## tetragonal HoCr$_{4}$Al$_{8}$ (100) (I4/mmm, #139)
RPBE results
remark: on the Al side of (100), nearest to Cr
E$_{a}$(H$_{2}$(g) dissociative adsorption, RPBE): 0.106 eV